Q: What does DFT (r2SCAN) give for monoclinic CuNiAuIn$_2$ [Cm, no. 8]?
A: The DOS near E$_F$ (about ±0.4 eV) is 0.403 states/eV per atom and the frequency of the highest optical mode at Γ in the computed cell is 234.5 cm⁻¹.

Q: What does r2SCAN+rVV10 give for Ag2HgSnTe2S2 [Fmm2]?
A: The lightness in the CIE L*a*b* color space is 61, the redness (a*) is 1, the CIELAB yellow-blue coordinate b* is 3 and the C* is 3.

Q: What does DFT (r2SCAN) give for Ba2SmMgN3 [P3m1] (remark: 4f moments left out; the magnetic order is undecided)?
A: The net magnetization is 0.0 μ_B/atom.

Task: estimate the DFT (r2SCAN) result for Ba6Ru2ON6 [R-3].
Answer: electric field gradient (EFG) V$_{zz}$ at nitrogen nuclei 2.36 ×10²¹ V/m², asymmetry parameter of the electric field gradient at N 0.10, abs(C$_Q$) for N 1.17 MHz and highest ν$_{NQR}$(N) 0.905 MHz

Q: What does r2SCAN+U+rVV10 give for tetragonal cesium tetrachlorochromate(II) [I4/mmm, no. 139]?
A: The daylight transmittance of a 10 nm film is 99 %, the spectral width of the hyperbolic regime is 0.31 eV and the mean imaginary part of the interband dielectric function from 800 to 2500 nm is 1.1.

Q: What does DFT (r2SCAN) give for AgGe2Te3 [C2/c] (-1% biaxial strain in the (010) plane)?
A: The DOS near E$_F$ (about ±0.4 eV) is 0.419 states/eV per atom, the E(ε) − E(0) is 1.791 meV/atom and the mean in-plane stress (negative in compression) is -0.999 GPa.

Task: estimate the r2SCAN+rVV10 result for Ca2K3Se6U [C2/m].
Answer: volume 29 Å³ per atom

Q: What does DFT (r2SCAN) give for HfPd6Al [P4/mmm]?
A: The enthalpy of formation is -0.8 eV atom⁻¹.

Task: estimate the r2SCAN+D3(BJ) result for CuAgAl2C2O2Cl8 [P1] (-1.5% uniaxial strain along [010]).
Answer: lowest ω$_{opt}$(Γ) (< 0 if imaginary) 28.03 cm⁻¹

Task: estimate the hybrid DFT (HSE06) result for La5BiSe4 [Immm].
Answer: calculated bandgap energy 0.0 eV

Q: What does DFT (PBEsol) give for cubic LiZrIrSn [F$\bar{4}$3m, no. 216]?
A: The single-crystal elastic constant C44 is 105.2 GPa, the ν$_H$ is 0.279, the polycrystalline P-wave velocity is 5.005 km s⁻¹, the transverse sound velocity v$_t$ of the polycrystalline aggregate is 2.770 km s⁻¹ and the Debye temperature Θ$_D$ from the average sound velocity is 360.8 K.

Q: What does DFT (r2SCAN) give for the trigonal Ni$_2$Zn$_2$Ge(10$\bar{1}$0) surface [P$\bar{3}$m1, no. 164] (3.4 Å thick)?
A: The surface energy σ is 1.8 J/m2.